Calculated properties

PtSn2S5Se, V_{Sn}⁰ (next to 5 S and 1 Se) in a sheet, 27-atom cell; HSE06; electron affinity: 5.44 eV
orthorhombic SbOF3 [Imma]; r2SCAN+rVV10 shifted to the HSE06 gap; refractive index at 589 nm (along a): 1.69; refractive index at 589 nm (along b): 1.61; refractive index at 589 nm (along c): 1.60